DFT results

formula  space group  functional  result
Ni3 Sc2 Si3 Ti1  Amm2, No. 38  GGA-PBE  unit cell volume 256.9 Å³; number of atoms in the cell 18
Ta4W  I4/m  r²SCAN  unit cell volume (10 atoms) 175.8 Å³
Al1 N3 Sc1 Y1  P3m1, No. 156  PET-OMAD-S+D3(BJ) (machine-learned potential)  unit cell volume (Z = 1) 65.65 Å³
S16 W3  P1, No. 1  r2SCAN+rVV10  unit cell volume (19 atoms) 430.2 Å³